{"formula": "triclinic S11 Ta2 Tl4", "sg": "No. 2", "case": "structure from r2SCAN with the rVV10 vdW correction", "xc": "G0W0@PBE", "calculated least direct gap [eV]": 2.33}
{"formula": "rhombohedral Au3 Ba1", "sg": "No. 166", "xc": "DFT-r2SCAN", "mean Bader basin volume (Ba) [Å³]": 27.1, "mean Bader basin volume (Au) [Å³]": 26.0}
{"formula": "orthorhombic Al2 N4 Si1 Zn1", "sg": "No. 31", "xc": "r2SCAN with the gap of HSE06, with independent particles", "highest principal long-wave refractive index": 2.06, "energy of the single oscillator that stands for its dispersion [eV]": 10.0}
{"formula": "rhombohedral Ag3 Br8 Sb1", "sg": "No. 166", "xc": "r2SCAN+rVV10", "site moments (Ag) [μB]": 0.15, "site moments (Sb) [μB]": 0.03}
{"formula": "trigonal Hf1 In3 Ti2", "sg": "No. 164", "xc": "DFT-PBEsol", "lowest optical phonon at the zone centre (negative if imaginary) [cm⁻¹]": 58.43}
{"formula": "tetragonal Ag1 Sr2 Zn1", "sg": "No. 123", "xc": "SevenNet-l3i5 (machine-learned potential)", "elastic constant C44 [GPa]": 13.65, "Poisson's ratio (Hill average)": 0.246, "longitudinal speed of sound in a polycrystal [km/s]": 2.992, "transverse speed of sound in a polycrystal [km/s]": 1.737, "elastic Debye temperature [K]": 183.0}
{"formula": "tiemannite (mercuric selenide)", "case": "+2.4% shear deformation between [110] and [001]", "xc": "DFT-r2SCAN", "mean distance to the nearest neighbour [Å]": 2.681, "shortest distance from Hg to its first shell of neighbours [Å]": 2.681, "longest distance from Hg to its first shell of neighbours [Å]": 2.682}
{"formula": "Na2Ta4O11", "sg": "R-3c", "xc": "DFT-r2SCAN", "mean on site force constant (Na) [N/m]": 30, "mean on site force constant (Ta) [N/m]": 487, "mean on site force constant (O) [N/m]": 242}
{"formula": "tetragonal Be2 Ca1 N2", "sg": "No. 140", "xc": "DFT-r2SCAN", "electronic permittivity": 4.77, "ionic permittivity": 9.22, "refractive index": 2.19, "birefringence": 0.039, "reflectance below the gap": 0.138, "electronic polarisability [Å³ per formula unit]": 6.97}
{"formula": "RbBeCmF6", "sg": "P21/m", "xc": "DFT-r2SCAN", "calculated band gap with spin-orbit coupling [eV]": 3.98}
{"formula": "monoclinic Au1 In2", "sg": "No. 11", "case": "(100) surface plane, In-terminated, with In, Au, Au, In, In, In, In and Au beneath", "xc": "DFT-r2SCAN", "work function [eV]": 4.0}
{"formula": "HfNi4Rh", "sg": "F-43m", "xc": "r2SCAN+SOC", "spin magnetisation [T]": 0.29}
{"formula": "monoclinic Ag2 Al1 Mg2", "sg": "No. 15", "xc": "DFT-r2SCAN", "plasma frequency [eV]": 6.21, "rms Fermi velocity [×10⁵ m/s]": 10.1, "resistivity times mean free path [×10⁻¹⁶ Ω m²]": 13.6, "lowest plasma frequency [eV]": 5.70, "highest plasma frequency [eV]": 6.54, "resistivity times mean free path along best axis [×10⁻¹⁶ Ω m²]": 12.5}
{"formula": "monoclinic Ag2 B2 S1 Se3", "sg": "No. 5", "case": "electrons in the conduction band", "xc": "r2SCAN+SOC", "Seebeck coefficient at 900 K (doping 1e+18 per cm³) [μV/K]": -521, "Seebeck coefficient at 900 K (doping 1e+19 per cm³) [μV/K]": -328, "Seebeck coefficient at 900 K (doping 1e+20 per cm³) [μV/K]": -173, "Seebeck coefficient at 900 K (doping 1e+21 per cm³) [μV/K]": -112}
{"formula": "monoclinic Cl6 Mn1 Na1 Pb1", "sg": "No. 5", "xc": "r2SCAN+U+rVV10", "energy above hull [meV/atom]": 45, "density [g/cm³]": 3.55, "formation energy with spin-orbit coupling [eV/atom]": -1.406}
{"formula": "monoclinic Br4 Cs1", "sg": "No. 14", "xc": "r2SCAN+rVV10", "electron mass (along b) [m_e]": 11, "electron mass (at 13° from a) [m_e]": 28}
{"formula": "tetragonal Al6 Cr1 Li1", "sg": "No. 123", "xc": "DFT-r2SCAN", "interband ε2 (0.5 eV)": 43, "interband ε2 (0.75 eV)": 56, "interband ε2 (1 eV)": 48, "interband ε2 (1.25 eV)": 58, "interband ε2 (1.5 eV)": 52, "interband ε2 (2 eV)": 42}
{"formula": "tetragonal Hf1 Sc2 Zn3", "sg": "No. 123", "xc": "DFT-r2SCAN", "resistivity times mean free path along worst axis [×10⁻¹⁶ Ω m²]": 22.3, "spin polarisation of current [%]": -22}
{"formula": "C49-TiSi2(021)/Si(110):Zr_Ti, interface site", "case": "at a coverage of 1.19 × 10¹⁴ atoms cm⁻²", "xc": "DFT-HSE06", "remark": "the contact is strongly strained; an idealized interface; the same calculation in r2SCAN failed its lab check", "energy relative to the main interface site (in place of Ti, in the third atomic layer of C49-TiSi2) [eV]": 0.00, "energy relative to the main interface site (in place of Ti, in the interior of C49-TiSi2) [eV]": 0.63}
{"formula": "tetragonal Cd2 Se1 Te1", "sg": "No. 115", "case": "inner-shell 3d5/2 electrons of Te atoms", "xc": "DFT-HSE06", "binding energy from the valence band top [eV]": 568.70}
{"formula": "ZrCoGe", "sg": "P-62m", "xc": "DFT-r2SCAN", "field gradient Vzz (Zr) [×10²¹ V/m²]": -0.88, "field gradient's asymmetry (Zr)": 0.96, "quadrupole coupling size (Zr) [MHz]": 3.76, "highest NQR line (Zr) [MHz]": 1.00, "field gradient Vzz (Co) [×10²¹ V/m²]": 1.53, "field gradient's asymmetry (Co)": 0.25}
{"formula": "tetragonal As4 Cd2 Ge1 Si1", "sg": "No. 82", "xc": "DFT-HSE06", "calculated least direct gap [eV]": 0.93, "density [g/cm³]": 5.27, "energy above competing phases [meV/atom]": 0}
{"formula": "tetragonal Al2 Au2 Ni1 Pd1 Ti2", "sg": "No. 115", "xc": "DFT-r2SCAN", "states at the Fermi level [per eV per atom]": 0.58}
{"formula": "Ge0.125Si0.875/Ge0.5625Si0.4375 heterojunction, pseudomorphic on Si0.9375Sn0.0625(001)", "xc": "HSE06+SOC", "electron barrier from the first layer into the second [eV]": 0.295, "hole barrier from the first layer into the second [eV]": -0.367, "calculated first layer's gap [eV]": 0.956, "calculated second layer's gap [eV]": 0.885}
{"formula": "monoclinic Cu1 Ni2 Rh3", "sg": "No. 15", "xc": "DFT-r2SCAN", "quadrupole coupling size (Cu) [MHz]": 1.58, "highest NQR line (Cu) [MHz]": 0.853}
{"formula": "trigonal Cd1 Mg2 O3", "sg": "No. 164", "xc": "DFT-r2SCAN", "volume [Å³/atom]": 11}
{"formula": "hexagonal Mo3 Nb1 Se8", "sg": "No. 187", "case": "S at the Se position (site 2 of 4), 1 in every 24 substituted", "xc": "DFT (LDA)", "density of states within about 0.4 eV of the Fermi level [states/eV per atom]": 0.232}
{"formula": "orthorhombic B4 Cr1 W3", "sg": "No. 38", "xc": "DFT-r2SCAN", "shear modulus [GPa]": 207, "Young's modulus [GPa]": 512, "Poisson ratio": 0.24, "density [g/cm³]": 13.4, "hydrostatic bulk modulus [GPa]": 322, "universal anisotropy index": 0.15}
{"formula": "hexagonal As1 Pt1 Sr1", "sg": "No. 194", "xc": "PBEsol+SOC", "superconducting temperature at other mu star (0.10) [K]": 4.2, "superconducting temperature at other mu star (0.16) [K]": 2.3}
{"formula": "Y2Rh3Ir2B4", "sg": "Fmmm", "xc": "DFT-r2SCAN", "nearest neighbours (Ir–B) [Å]": 2.11, "nearest neighbours (Rh–B) [Å]": 2.13, "nearest neighbours (Y–B) [Å]": 2.96}
{"formula": "Be2Zn4S2TeSe3", "sg": "C2", "xc": "DFT-PBEsol", "lowest optical phonon at the zone centre (negative if imaginary) [cm⁻¹]": 61.39, "mean electronic relative permittivity": 6.962, "long-wavelength refractive index (mean over directions)": 2.639}
{"formula": "triclinic Co1 Fe8 Pd1 Pt6", "sg": "No. 2", "case": "external pressure of 5 GPa", "xc": "DFT-r2SCAN", "net magnetic moment [μB/atom]": 1.9}